Simulation summary

r2SCAN gives ReAlSi (space group P4/nmm) (carriers: electrons, per-atom: 0.05) a superconducting temperature with 0.05 electrons per atom in r2SCAN of 0.2 K, a superconducting temperature by anisotropic theory with 0.05 electrons per atom in r2SCAN of 0.2 K, an electron-phonon coupling λ with 0.05 electrons per atom in r2SCAN of 0.32 and a logarithmic mean energy of the phonons that couple with 0.05 electrons per atom in r2SCAN of 21.4 meV.